Calculations on Ba2GeSi (P21/m, monoclinic) with r2SCAN meta-GGA yield an ε_2 at 3 eV excluding the intraband (Drude) term of 14 and an ε_2 at 5 eV excluding the intraband (Drude) term of 6.3.
With r2SCAN meta-GGA, we obtain for LiNi3Ge (Cmcm) an ε_2 at 3 eV excluding the intraband (Drude) term of 10 and an ε_2 at 5 eV excluding the intraband (Drude) term of 8.3.
Calculations on MoMn2GaN (P4/mmm, tetragonal) with r2SCAN meta-GGA yield an ε_2 at 0.5 eV excluding the intraband (Drude) term of 60, an ε_2 at 0.75 eV excluding the intraband (Drude) term of 43, an ε_2 at 1 eV excluding the intraband (Drude) term of 29, an ε_2 at 1.25 eV excluding the intraband (Drude) term of 25, an ε_2 at 1.5 eV excluding the intraband (Drude) term of 27 and an ε_2 at 2 eV excluding the intraband (Drude) term of 24.
With r2SCAN meta-GGA, we obtain for Y6Mg23Sn (Fm-3m, cubic) an ε_2 at 0.5 eV excluding the intraband (Drude) term of 116, an ε_2 at 0.75 eV excluding the intraband (Drude) term of 75, an ε_2 at 1 eV excluding the intraband (Drude) term of 52, an ε_2 at 1.25 eV excluding the intraband (Drude) term of 38, an ε_2 at 1.5 eV excluding the intraband (Drude) term of 19 and an ε_2 at 2 eV excluding the intraband (Drude) term of 22.